Au4AgSr2Sb3 in P-4m2, tetragonal by r2SCAN+rVV10 => plasma frequency 3.70 eV, rms Fermi velocity 6.29 ×10⁵ m/s, resistivity times mean free path 26.3 ×10⁻¹⁶ Ω m², lowest plasma frequency 3.10 eV, highest plasma frequency 3.97 eV, resistivity times mean free path along best axis 23.0 ×10⁻¹⁶ Ω m²
Ba2Si(101) surface in Pnma, orthorhombic, top layer Ba, then BaSi, from the bulk band edges by HSE06 => surface ionization energy 2.0 eV
CoMgSrF6 in P-31c, trigonal by r2SCAN+U (remark: without LO-TO splitting) => highest zone-center phonon frequency 522 cm-1
AuRh2Sr6 in P-31m, trigonal by r2SCAN => nearest neighbours (Sr–Rh) 2.94 Å, nearest neighbours (Sr–Au) 3.19 Å
I-42d ZnSnP2(110) on I-42d CuInSe2(110) by r2SCAN+rVV10 (remark: not checked against measurements) => valence offset (film less substrate) -0.35 eV, conduction offset (film less substrate) 0.92 eV
Ge2TeSe in Pm, Te on Se's site, in the growth that favours it most by r2SCAN+rVV10 with HSE06 band edges (remark: Its formation energy is below zero at every Fermi level, so either the crystal takes up this defect in bulk, or a competing phase that would limit it isn't listed) => formation energy with Fermi level in mid gap -0.13 eV
Bi6GeSe10 in R-3m, rhombohedral by r2SCAN+rVV10 shifted to the HSE06 gap => theoretical onset above band gap 0.45 eV, onset of direct absorption at 10 per μm 1.74 eV, direct absorption at 589 nm 29 per μm, efficiency of an ideal solar cell 0.5 μm thick by direct absorption 20.6 %
RhNi5Fe6 in Cmmm, orthorhombic by r2SCAN => volume 12 Å³/atom